Computed values

## Li3B2C6 in P6/mmm, hexagonal
DFT-r2SCAN results
magnetic moment: 0.00 μB/formula unit

## Nb3VSe6 in P6322
DFT-r2SCAN results
remark: the magnetic order is undecided
magnetic moment: 2.03 μB/formula unit

## potassium tetrasilicate (K2Si4O9) in P212121, orthorhombic
DFT-r2SCAN results
magnetic moment: 0.00 μB/formula unit

## CsCr3Te3 in P63/m, hexagonal
r2SCAN+rVV10 results
magnetic moment: 0.00 μB/formula unit